Simulation summary

In$_4$NPAs$_2$ (P$\bar{4}$2m) by GFN1-xTB (tight binding) => cell volume V (8 atoms) 195.2 Å³
LaRh$_3$Si$_2$ (P6/mmm) by r²SCAN => cell volume V 99.72 Å³, number of atoms in the cell 6
ordered Ge$_{0.5}$Si$_{0.5}$H$_3$Br (Pc) by r2SCAN+D4 => cell volume V (20 atoms) 348.6 Å³
MgSc$_3$In$_2$ (P$\bar{3}$m1) by PBEsol => cell volume V (Z = 2) 260.0 Å³
Sc$_2$O (Fddd) by HSE12 => cell volume V (24 atoms) 369.6 Å³
CsHSO₄ (caesium hydrogen sulphate) (P2₁) by r2SCAN+rVV10 => cell volume V 219.2 Å³, number of formula units Z 2
ordered Sn$_{0.25}$Ge$_{0.75}$ (Cm) by r²SCAN => cell volume V (8 atoms) 206.9 Å³
CeNiSi (I4$_1$md) by HISS => cell volume V (Z = 4) 215.6 Å³, volume per atom 17.97 Å³